First-principles data

NaMnCr3S6 [C2] was studied in HSE06, where its magnetic moment per formula unit equals 14.00 μB.
FeNiS2 [P-4m2, #115] was studied in r²SCAN+rVV10 (remark: another spin order may be lower), where its magnetic moment per formula unit equals 0.88 μB.
Within HSE06, NiCu5Co2 [P2/m, #10] (remark: doubtful: the cell isn't fully relaxed; another spin order may be lower) is found to have a magnetic moment per formula unit of 4.79 μB.
Within r²SCAN+rVV10, ZnSb2O4 [P21/c] is found to have a magnetic moment per formula unit of 0.00 μB.
TaPb2FeO6 [Fm-3m, #225] was studied in revPBE (remark: not the ground state), where its magnetic moment per formula unit equals 5.0 μB.
In3Rh2Fe [P4/mmm, #123] was studied in r²SCAN (remark: not the ground state), where its magnetic moment per formula unit equals 2.44 μB.
AgAsSe [Pnma, #62] was studied in r²SCAN, where its magnetic moment per formula unit equals 0.00 μB.
Be2TeSe [I-42d, #122] was studied in r²SCAN, where its magnetic moment per formula unit equals 0.00 μB.
Ta2Pt2GaAl [Pmmn] was studied in HSE06, where its magnetic moment per formula unit equals 0.00 μB.
AgGa3Te5 [P213] was studied in r²SCAN+rVV10, where its magnetic moment per formula unit equals 0.00 μB.
Hf2Mn4CuGa2C3 [Cmcm] was studied in r²SCAN (remark: the magnetic order is undecided), where its magnetic moment per formula unit equals 0.00 μB.
Within r²SCAN+U, Rb2NiPdF6 [R3m] is found to have a magnetic moment per formula unit of 2.0 μB.
PbAg2P2 [Cmcm, #63] was studied in r²SCAN+rVV10, where its magnetic moment per formula unit equals 0.00 μB.
Ag3Ti2 [I4/mmm, #139] was studied in r²SCAN (remark: another spin order may be lower), where its magnetic moment per formula unit equals 2.18 μB.
SnCr2BaO6 [P4/mmm, #123] was studied in PBEsol (remark: another spin order may be lower), where its magnetic moment per formula unit equals 4.00 μB.
InFeY4 [C2/c, #15] was studied in r²SCAN, where its magnetic moment per formula unit equals 0.00 μB.
VTaS2Se2 [R3m, #160] was studied in r²SCAN+D3(BJ) (remark: another spin order may be lower), where its magnetic moment per formula unit equals 0.93 μB.
Cu3K2Se2Br [R-3m, #166] was studied in r²SCAN+rVV10, where its magnetic moment per formula unit equals 0.00 μB.
Within WC, Ru2Co3Cu5 [P-6m2] (remark: another spin order may be lower) is found to have a magnetic moment per formula unit of 3.76 μB.
Zr2BrCl3 [P-6m2] was studied in HSEsol, where its magnetic moment per formula unit equals 0.00 μB.
Mn4La3BaO12 [Im-3m, #229] was studied in r²SCAN+U, where its magnetic moment per formula unit equals 15.0 μB.